CuSc5Se8 (space group F-43m), 600 K by r2SCAN -> median free path (heat carriers) 32 nm, median speed (heat carriers) 2.1 km/s, median lifetime (heat carriers) 12 ps
OsSi2P4 (space group Pc) by r2SCAN -> formation energy -0.4 eV per atom